DFT results

- GdPd2Ga (Pnma): PBE+U magnetic moment per formula unit 7.25 μB
- TiVS3Se (#8): vdW-DF-cx+SOC (remark: another spin order may be lower) net magnetic moment 0.95 μB/formula unit
- Gd4CoPb8 (#25): PBE+U (remark: another spin order may be lower) total spin moment 28.95 μB per formula unit
- RbBe2Sb2 (I4/mmm): r²SCAN+rVV10 net magnetic moment 0.00 μB/formula unit
- Sc4MgAg3 (#47): r²SCAN magnetic moment 0.00 μB per formula unit
- MnPd2Sn (Fm-3m): PBEsol net magnetic moment 4.12 μB per formula unit
- CoVAsO6 (#102): PBE total magnetic moment per formula unit 0.00 μB
- Pd2GaTe (Pmmn): r²SCAN total magnetic moment 0.00 μB per formula unit
- Bi2Mn4O11 (C2/m): r²SCAN magnetic moment 0.00 μB per formula unit
- Sr2Cd2P2Te (#166): r²SCAN+rVV10 total spin moment 0.00 μB per formula unit
- kosmochlor (NaCrSi2O6): optB86b-vdW (remark: in its own antiferromagnetic order) net moment per formula unit 0.00 μB
- Fe2CoPd (#123): SCAN (remark: another spin order may be lower) total spin moment 8.11 μB/formula unit
- EuAuGe (#194): r²SCAN total magnetic moment 0.00 μB per formula unit
- NaAcTl2 (#225): r²SCAN+rVV10 total magnetic moment 0.00 μB per formula unit
- Y2Co15Cu2 (#12): r²SCAN magnetic moment 25.04 μB per formula unit
- CaNi3 (P63/mmc): r²SCAN (remark: the magnetic order is undecided) magnetic moment per formula unit 1.01 μB